DFT results

crystal	symmetry	functional	result
cubic SrRuO3	Pm-3m	WC	net moment 1.91 μB/formula unit
Gd3O4F	#166	r2SCAN meta-GGA	net magnetic moment 0.00 μB per formula unit